Simulation summary

formula & space group & method & result \\
\hline
Sc2WC2 & C2/m, No. 12 & r²SCAN & volume of the unit cell (20 atoms) 275.6 Å³; volume per atom 13.78 Å³ \\
Pb2SSe & Pmm2 & GGA-PBE & volume of the unit cell 114.8 Å³; number of formula units Z 1 \\
Mg4Rh5In & P4/mmm & r²SCAN & volume of the unit cell 151.0 Å³; number of atoms in the cell 10 \\
In2AlBAs4 & Pmm2 & GGA-PBEsol & volume of the unit cell (8 atoms) 185.2 Å³ \\
β-GaS & P63/mmc & r2SCAN+D3(BJ) & volume of the unit cell 171.5 Å³; number of formula units Z 4 \\
Ge2Si3 & C2/m, No. 12 & Tersoff (force field) & volume of the unit cell 420.4 Å³; number of formula units Z 4 \\
AuCuGa2Se4 & I-42m, No. 121 & r²SCAN & volume of the unit cell 370.5 Å³; number of formula units Z 2; volume per atom 23.16 Å³ \\
Sc4AsO4 & I4/m, No. 87 & GGA-PBEsol & volume of the unit cell (18 atoms) 238.1 Å³ \\
Zr2MoAg & P4/mmm, No. 123 & MACE-MPA-0 (machine-learned potential) & volume of the unit cell (Z = 1) 78.07 Å³ \\
Co2Cu4Al & R3m, No. 160 & GGA-PBEsol & volume of the unit cell (hexagonal axes) 240.7 Å³; number of formula units Z 3 \\
Cu2In & Pnma & PET-OMat-S (machine-learned potential) & volume of the unit cell 183.5 Å³; number of formula units Z 4 \\
MnPdCo3Ni3 & Amm2, No. 38 & GGA-PBEsol & volume of the unit cell 179.4 Å³; number of atoms in the cell 16; volume per atom 11.21 Å³ \\